r2SCAN run on Bi₂SnZn (I4̄2d, No. 122) finished: cell volume = 555.8 Å³, number of formula units Z = 4
MACE-MPA-0 (machine-learned potential) run on Ba₂HfO₆Zr (P4/mmm, No. 123) finished: cell volume V = 151.5 Å³, number of formula units Z = 1
PBEsol run on GeO₂SnSr₆ (P4/mmm, No. 123) finished: volume of the conventional unit cell = 256.9 Å³, number of formula units Z = 1
r2SCAN+rVV10 run on Pt₃Te₈ (R3̄, No. 148) finished: volume of the conventional unit cell (hexagonal axes, 33 atoms) = 828.0 Å³, volume per atom = 25.09 Å³
MACE-MPA-0 (machine-learned potential) run on AgCoNi (P3m1, No. 156) finished: unit cell volume = 40.34 Å³, number of atoms in the cell = 3
r2SCAN run on potassium tetrachromate (P2₁/c, No. 14) finished: volume of the unit cell = 1200 Å³, number of atoms in the cell = 76
r2SCAN+U run on Cs₄NiO₅ (C2/m, No. 12) finished: unit-cell volume = 1012 Å³, number of formula units Z = 4
r2SCAN run on CoGa₂Y (Pnma, No. 62) finished: cell volume (Z = 4) = 273.6 Å³